{"formula": "orthorhombic Ca2 Ni2 Rh1", "sg": "#71", "xc": "PBEsol", "resistivity of a square wire of width 8 nm at 300 K [uOhm cm]": 20.0}
{"formula": "rock-salt HfC", "xc": "PBEsol", "resistivity of a square wire of width 8 nm at 300 K [uOhm cm]": 37.7}